formula  functional  remark  theoretical Tauc-plot optical bandgap [eV]  RI at 633 nm
Si0.91Zr0.09O1.021N0.653 glass  r2SCAN with HSE06's shift  a learned potential made the glass  4.095  1.752